Mg2CrSO8 (space group Amm2)
functional: GGA-PBEsol
⟨ε_∞⟩: 3.190
directionally averaged linear coefficient of thermal expansion (CTE) at 300 K: 12.51 ppm/K
Grüneisen γ(300 K): 0.967
constant-pressure heat capacity (Cp) at 300 K: 205.3 J/(mol K)
S(298.15 K): 196.2 J/(mol K)
n_∞ (orientational average): 1.786

AgBS2 (space group I-42d)
functional: GGA-PBEsol
⟨ε_∞⟩: 8.007
directionally averaged linear coefficient of thermal expansion (CTE) at 300 K: 6.135 ppm/K
Grüneisen γ(300 K): 0.895
constant-pressure heat capacity (Cp) at 300 K: 80.84 J/(mol K)
S(298.15 K): 101.76 J/(mol K)
n_∞ (orientational average): 2.830

ordered In0.25Ga0.75S (space group Pm, monoclinic)
functional: GGA-PBEsol
⟨ε_∞⟩: 9.310
directionally averaged linear coefficient of thermal expansion (CTE) at 300 K: 8.635 ppm/K
Grüneisen γ(300 K): 0.299
constant-pressure heat capacity (Cp) at 300 K: 45.56 J/(mol K)
S(298.15 K): 61.78 J/(mol K)
n_∞ (orientational average): 3.051

ordered Sn0.25Ge0.5Si0.25O2 (space group Immm, orthorhombic)
functional: GGA-PBEsol
⟨ε_∞⟩: 4.211
directionally averaged linear coefficient of thermal expansion (CTE) at 300 K: 6.222 ppm/K
Grüneisen γ(300 K): 1.360
constant-pressure heat capacity (Cp) at 300 K: 51.96 J/(mol K)
S(298.15 K): 42.78 J/(mol K)
n_∞ (orientational average): 2.052

ordered K0.25Na1.75Se (space group P-43m, cubic)
functional: GGA-PBEsol
⟨ε_∞⟩: 3.916
directionally averaged linear coefficient of thermal expansion (CTE) at 300 K: 27.01 ppm/K
Grüneisen γ(300 K): 1.334
constant-pressure heat capacity (Cp) at 300 K: 74.46 J/(mol K)
S(298.15 K): 115.26 J/(mol K)
n_∞ (orientational average): 1.979

yttrium scandium vanadium oxide (YScV2O8) (space group I-4, tetragonal)
functional: GGA-PBEsol
⟨ε_∞⟩: 5.636
directionally averaged linear coefficient of thermal expansion (CTE) at 300 K: 7.343 ppm/K
Grüneisen γ(300 K): 1.262
constant-pressure heat capacity (Cp) at 300 K: 224.0 J/(mol K)
S(298.15 K): 214.3 J/(mol K)
n_∞ (orientational average): 2.374

calcium chromium molybdenum oxide (Ca2CrMoO8) (space group I-4m2, tetragonal)
functional: GGA-PBEsol
⟨ε_∞⟩: 3.547
directionally averaged linear coefficient of thermal expansion (CTE) at 300 K: 8.185 ppm/K
CTE perpendicular to c at 300 K: 3.315 ppm/K
CTE ∥ c at 300 K: 17.92 ppm/K
Grüneisen γ(300 K): 0.861
constant-pressure heat capacity (Cp) at 300 K: 226.2 J/(mol K)

Ca4H5F3 (space group P-43m, cubic)
functional: GGA-PBEsol
⟨ε_∞⟩: 3.251
directionally averaged linear coefficient of thermal expansion (CTE) at 300 K: 15.74 ppm/K
Grüneisen γ(300 K): 1.405
constant-pressure heat capacity (Cp) at 300 K: 195.1 J/(mol K)
S(298.15 K): 194.4 J/(mol K)
n_∞ (orientational average): 1.803

BaCd2C3N6 (space group C2/m)
functional: GGA-PBEsol
⟨ε_∞⟩: 4.251
directionally averaged linear coefficient of thermal expansion (CTE) at 300 K: 8.526 ppm/K
Grüneisen γ(300 K): 0.924
constant-pressure heat capacity (Cp) at 300 K: 213.4 J/(mol K)
S(298.15 K): 275.9 J/(mol K)
n_∞ (orientational average): 2.062

Y2VPO8 (space group I-4m2)
functional: GGA-PBEsol
⟨ε_∞⟩: 3.845
directionally averaged linear coefficient of thermal expansion (CTE) at 300 K: 4.206 ppm/K
CTE perpendicular to c at 300 K: 3.205 ppm/K
CTE ∥ c at 300 K: 6.208 ppm/K
Grüneisen γ(300 K): 0.737
constant-pressure heat capacity (Cp) at 300 K: 212.6 J/(mol K)

strontium cadmium tin oxide (SrCdSn2O6) (space group R3, rhombohedral)
functional: GGA-PBEsol
⟨ε_∞⟩: 4.425
directionally averaged linear coefficient of thermal expansion (CTE) at 300 K: 7.284 ppm/K
Grüneisen γ(300 K): 1.108
constant-pressure heat capacity (Cp) at 300 K: 202.7 J/(mol K)
S(298.15 K): 223.9 J/(mol K)
n_∞ (orientational average): 2.104

B4AsP3 (space group Cm, monoclinic)
functional: GGA-PBEsol
⟨ε_∞⟩: 9.433
directionally averaged linear coefficient of thermal expansion (CTE) at 300 K: 2.897 ppm/K
Grüneisen γ(300 K): 0.667
constant-pressure heat capacity (Cp) at 300 K: 122.96 J/(mol K)
S(298.15 K): 92.48 J/(mol K)
n_∞ (orientational average): 3.071